First-principles data

We ran PBEsol+DMFT on the MgRh2Al (110) surface in P4/mmm, tetragonal (4.2 Å film) and found that its largest local d moment surviving at long times in the paramagnet is 0.091 μ_B, its largest instantaneous d-electron local moment is 1.047 μ_B and its mass enhancement factor is 1.170.

When the Pt2Pd2Ni5 (100) surface in C2/m, monoclinic (10.4 Å film) is calculated with PBEsol+DMFT, the largest local d moment surviving at long times in the paramagnet is 0.837 μ_B and the largest instantaneous d-electron local moment is 1.061 μ_B.

When NiAu2Zn3 in P4/mmm, tetragonal is calculated with PBEsol+DMFT, the largest local d moment surviving at long times in the paramagnet is 0.049 μ_B, the largest instantaneous d-electron local moment is 0.872 μ_B and the mass enhancement factor is 1.116.

We ran PBEsol+DMFT on the WRu3Si2 (110) surface in P4/mmm, tetragonal (8.1 Å film) and found that its largest local d moment surviving at long times in the paramagnet is 0.084 μ_B, its largest instantaneous d-electron local moment is 1.483 μ_B and its mass enhancement factor is 1.098.

When TiGeSi in Imm2, orthorhombic is calculated with PBEsol+DMFT, the largest local d moment surviving at long times in the paramagnet is 0.121 μ_B, the largest instantaneous d-electron local moment is 1.637 μ_B and the mass enhancement factor is 1.109.

We ran PBEsol+DMFT on MnNiCl6 in P-31m, trigonal and found that its largest local d moment surviving at long times in the paramagnet is 3.164 μ_B and its largest instantaneous d-electron local moment is 3.358 μ_B.

When Ta2MoPd9 in P4/mmm is calculated with PBEsol+DMFT, the largest local d moment surviving at long times in the paramagnet is 3.321 μ_B and the largest instantaneous d-electron local moment is 3.562 μ_B.

We ran PBEsol+DMFT on CsCl-type CoSi (+4.5% shear strain between [001] and [110]) and found that its largest local d moment surviving at long times in the paramagnet is 0.256 μ_B, its largest instantaneous d-electron local moment is 1.314 μ_B and its mass enhancement factor is 1.434.

We ran PBEsol+DMFT on Fe3Cu4 in R3 and found that its largest local d moment surviving at long times in the paramagnet is 2.155 μ_B and its largest instantaneous d-electron local moment is 2.530 μ_B.

We ran PBEsol+DMFT on Hf2CoPd9 in P4/mmm, tetragonal and found that its largest local d moment surviving at long times in the paramagnet is 1.879 μ_B and its largest instantaneous d-electron local moment is 1.983 μ_B.

We ran PBEsol+DMFT on Y3Ru4Sb in R-3m, rhombohedral and found that its largest local d moment surviving at long times in the paramagnet is 0.070 μ_B, its largest instantaneous d-electron local moment is 1.443 μ_B and its mass enhancement factor is 1.117.

We ran PBEsol+DMFT on Cu4As6N12O in I-43m and found that its largest local d moment surviving at long times in the paramagnet is 0.920 μ_B and its largest instantaneous d-electron local moment is 0.971 μ_B.

We ran PBEsol+DMFT on Nb2CoIrNi8 in P-4m2, tetragonal (1 + 1 superlattice) and found that its largest local d moment surviving at long times in the paramagnet is 1.406 μ_B, its largest instantaneous d-electron local moment is 1.777 μ_B and its mass enhancement factor is 2.835.

When MgMoTeO6 in P312, trigonal (on the lattice of MgMnTeO6) is calculated with PBEsol+DMFT, the largest local d moment surviving at long times in the paramagnet is 0.000 μ_B and the largest instantaneous d-electron local moment is 1.609 μ_B.

When Pd2AuTe6 in P-31m is calculated with PBEsol+DMFT, the largest local d moment surviving at long times in the paramagnet is 0.035 μ_B, the largest instantaneous d-electron local moment is 0.811 μ_B and the mass enhancement factor is 1.015.

When the Mn3Fe2Co (010) surface in Cmm2, orthorhombic (3.9 Å film) is calculated with PBEsol+DMFT (remark: doubtful: the result may owe much to the strain of another method's geometry), the largest local d moment surviving at long times in the paramagnet is 3.319 μ_B and the largest instantaneous d-electron local moment is 3.535 μ_B.

We ran PBEsol+DMFT on Rh2NiAl3 in P4/mmm, tetragonal and found that its largest local d moment surviving at long times in the paramagnet is 0.081 μ_B, its largest instantaneous d-electron local moment is 1.114 μ_B and its mass enhancement factor is 1.149.

We ran PBEsol+DMFT on BaMnIn3 in Pm-3m, cubic and found that its largest local d moment surviving at long times in the paramagnet is 2.389 μ_B and its largest instantaneous d-electron local moment is 2.872 μ_B.

We ran PBEsol+DMFT on Mn2FeIr2CoAl2 in P-4m2, tetragonal and found that its largest local d moment surviving at long times in the paramagnet is 3.234 μ_B and its largest instantaneous d-electron local moment is 3.465 μ_B.

When FeNiAl2 in P4/mmm, tetragonal is calculated with PBEsol+DMFT, the largest local d moment surviving at long times in the paramagnet is 0.263 μ_B, the largest instantaneous d-electron local moment is 1.620 μ_B and the mass enhancement factor is 1.353.

We ran PBEsol+DMFT on Mn4HgSeTe4 in I-4 (on the lattice of Cd4HgSeTe4) and found that its largest local d moment surviving at long times in the paramagnet is 4.849 μ_B and its largest instantaneous d-electron local moment is 4.865 μ_B.

When Sr2Fe2OS2Cl2 in I4/mmm, tetragonal (-1% uniaxial strain along [001]) is calculated with PBEsol+DMFT, the largest local d moment surviving at long times in the paramagnet is 3.830 μ_B and the largest instantaneous d-electron local moment is 3.854 μ_B.

When a neutral O vacancy (site 2 of 3) in KCrC4H4O10 in C2/m (40-atom cell) is calculated with PBEsol+DMFT, the largest local d moment surviving at long times in the paramagnet is 3.069 μ_B and the largest instantaneous d-electron local moment is 3.235 μ_B.

We ran PBEsol+DMFT on a neutral iron-on-nickel antisite defect in FeCoNi2 in P4/mmm, tetragonal (32-atom cell) and found that its largest local d moment surviving at long times in the paramagnet is 2.356 μ_B and its largest instantaneous d-electron local moment is 2.645 μ_B.